Calculated properties

rhombohedral InAsTe3 (R3m) | r2SCAN+rVV10 | magnetic moment 0.00 μB per formula unit
tetragonal SnGa2ZnP4 (I-42m) | HSE06+D3 | total spin moment 0.00 μB per formula unit
BaFeF4 (Cmc21) | PBE+D3 (remark: in its own antiferromagnetic order) | total magnetic moment 0.00 μB/formula unit
hexagonal AuMn2N (P6_3/mmc) | r²SCAN | magnetic moment per formula unit 0.00 μB
tetragonal Al4FeMn (P4/mmm) | GGA-PBEsol (remark: other calculations of this phase find no net moment) | net magnetic moment 0.96 μB/formula unit
hexagonal Li7B2 (P-6m2) | r²SCAN | total magnetic moment per formula unit 0.00 μB
cubic In7Sr11 (Fm-3m) | r²SCAN | net moment 0.00 μB per formula unit
monoclinic V3Ba2O9 (P2_1) | r2SCAN+rVV10 | net moment 0.00 μB per formula unit
BaYMn4P4 (P4/mmm) | r²SCAN | total magnetic moment 0.00 μB/formula unit
TiNbC2 (R-3m) | r²SCAN | total magnetic moment 0.00 μB per formula unit
C18H16CuNa2O16 (P-1) | r2SCAN+rVV10 | magnetic moment 1.00 μB/formula unit
hexagonal NiVC (P-62m) | GGA-PBEsol | magnetic moment 0.14 μB per formula unit
trigonal SrBaNa4O4 (P-3m1) | r²SCAN | total spin moment 0.00 μB per formula unit
hexagonal YSiB (P-6m2) | r²SCAN | total spin moment 0.00 μB/formula unit
CsGeSbS4 (P21) | GGA-PBE | total magnetic moment per formula unit 0.00 μB
monoclinic TaScSr2O6 (P2_1/c) | r²SCAN | total spin moment per formula unit 0.00 μB
orthorhombic HgBi2Se2Cl4 (Pnnm) | r²SCAN | net magnetic moment 0.00 μB/formula unit
orthorhombic Co3PdPt (Imm2) | mBEEF (remark: another spin order may be lower) | net magnetic moment 6.36 μB per formula unit
orthorhombic Sb2O3F3 (Amm2) | r2SCAN+rVV10 | total spin moment 0.00 μB/formula unit
tetragonal V3HfO8 (P-4m2) | LDA (remark: another spin order may be lower) | total spin moment 2.90 μB per formula unit
orthorhombic Zn4CuCoMn2 (Pmmm) | r²SCAN (remark: another spin order may be lower) | net moment 8.11 μB/formula unit
NaCoO2 (Fd-3m) | r²SCAN | total magnetic moment per formula unit 0.00 μB
Ca2Th2N3 (R-3m) | optB86b-vdW | magnetic moment 0.00 μB/formula unit
WAl2 (P6422) | r²SCAN | magnetic moment per formula unit 0.00 μB
CaCu5-type Ni5La (P6/mmm) | r²SCAN | magnetic moment 1.64 μB per formula unit
tetragonal BeCd2HgTe4 (P-42m) | r2SCAN+rVV10 | net moment 0.00 μB/formula unit
hexagonal MgCsI3 (P6_3/mmc) | r2SCAN+rVV10 | total spin moment 0.00 μB per formula unit
orthorhombic CsSeO2F (Pnma) | r²SCAN | net moment per formula unit 0.00 μB
tetragonal NbSiAs (P4/nmm) | r²SCAN | magnetic moment per formula unit 0.00 μB
tetragonal Ga2Ru2AcB (P4/mmm) | r²SCAN | total magnetic moment 0.00 μB per formula unit
hexagonal Au3Co2Ti3 (P-62m) | r²SCAN | net magnetic moment 0.06 μB/formula unit
tetragonal WLi4O5 (I4) | r²SCAN | net magnetic moment per formula unit 0.00 μB